Simulation summary

1. monoclinic SnHF5 in C2/c: r²SCAN+rVV10 distance to the next valence band 0.00 eV
2. triclinic C11H8Cl2N2O2 in P-1: r²SCAN+rVV10 distance to the next valence band 0.09 eV